{"compound": "Cu5AgF12", "space_group": "P-1", "method": "HSE", "computed VBM–CBM gap [eV]": 2.74}
{"compound": "BaCoRhGe2", "space_group": "I-4m2", "system": "(100) surface, 4.1 Å film", "method": "GGA-PBEsol", "computed VBM–CBM gap [eV]": 0.00}
{"compound": "IrCs2F5", "space_group": "P4/mmm", "method": "HSE", "computed VBM–CBM gap [eV]": 2.42}
{"compound": "In2Sr3P4", "space_group": "C2/c", "method": "r2SCAN+rVV10", "computed VBM–CBM gap [eV]": 1.48}